{"formula": "C₆H₄Cl₂O₂S", "sg": "P2₁/c", "xc": "r2SCAN+rVV10", "VB1–VB2 splitting [eV]": 0.00}
{"formula": "Cs3LaH6", "sg": "Fm-3m", "xc": "hybrid DFT (HSE06)", "theoretical band gap [eV]": 3.1}
{"formula": "monolayer Mg(OH)₂ stacked on monolayer WSTe", "xc": "HSE06 with r2SCAN's spin-orbit shift", "theoretical band gap Eg of the bottom layer [eV]": 1.65, "theoretical band gap Eg of the top layer [eV]": 4.69}
{"formula": "ScTaNi₄Al₂", "sg": "P4/mmm", "xc": "DFT (r2SCAN)", "Bader partial charge averaged over Sc sites [e]": 1.53, "Bader partial charge averaged over Ta sites [e]": 1.18, "Bader partial charge averaged over Ni sites [e]": -1.35, "Bader partial charge averaged over Al sites [e]": 1.35}